Computed values

Task: estimate the DFT-PBEsol result for PdCoGe2 (space group P21).
Answer: unit cell volume (8 atoms) 110.6 Å³ and volume per atom 13.83 Å³

Q: What does DFT-r2SCAN give for GaInAg2O4 (space group P2/m)?
A: The unit cell volume is 106.7 Å³ and the number of formula units Z is 1.

Q: What does DFT-r2SCAN give for Ba3Ga2O6 (space group I4/mmm)?
A: The conventional cell volume is 339.8 Å³, the number of atoms in the cell is 22 and the volume per atom is 15.45 Å³.

Q: What does SG4 give for Pt3IrZr2Si4 (space group P-4m2)?
A: The conventional cell volume is 157.4 Å³, the number of atoms in the cell is 10 and the volume per atom is 15.74 Å³.

Task: estimate the WC result for Al9WMo2 (space group Fmmm).
Answer: volume of the unit cell 719.8 Å³ and number of atoms in the cell 48

Q: What does DFT (LDA) give for SnGeSeTe (space group R3m)?
A: The conventional cell volume (hexagonal axes) is 311.4 Å³ and the number of formula units Z is 3.

Task: estimate the MACE-MPA-0 (machine-learned potential) result for Zn3Hg2MgCaS7 (space group Cm).
Answer: cell volume (Z = 2) 669.9 Å³

Q: What does MACE-MPA-0 (machine-learned potential) give for FeGe2SeTe2 (space group C2/m)?
A: The volume of the conventional unit cell is 281.8 Å³ and the number of formula units Z is 2.

Task: estimate the rev-vdW-DF2 result for Be2F3I (space group Cm).
Answer: conventional cell volume (12 atoms) 228.1 Å³

Q: What does PET-OMAD-S (machine-learned potential) give for ordered Sn0.5Ge0.5Te (space group Cm) (remark: doubtful)?
A: The cell volume is 226.7 Å³ and the number of atoms in the cell is 8.

Q: What does DFT-PBE give for Mg2BeF6 (space group P21)?
A: The volume of the unit cell (Z = 2) is 201.2 Å³.

Task: estimate the r2SCAN+U result for Mn3O4F2 (space group P-1).
Answer: conventional cell volume 184.0 Å³ and number of formula units Z 2

Q: What does r2SCAN+U give for Bi2BaO4 (space group C2/m)?
A: The unit cell volume is 927.4 Å³ and the number of atoms in the cell is 42.

Q: What does DFT-PBEsol give for Co3Fe (space group R-3m)?
A: The cell volume V (hexagonal axes) is 127.0 Å³ and the number of atoms in the cell is 12.

Task: estimate the DFT-r2SCAN result for Sr3Al2Si2 (space group Immm).
Answer: volume of the conventional unit cell 391.5 Å³ and number of formula units Z 2

Task: estimate the DFT (LDA) result for SrZnCdF6 (space group P312).
Answer: volume of the conventional unit cell (Z = 1) 130.2 Å³ and volume per atom 14.46 Å³